At the r2SCAN+rVV10 level, ZrAs2Se5 (C2/m) shows an average volume per atom of 25.1 Å³/atom.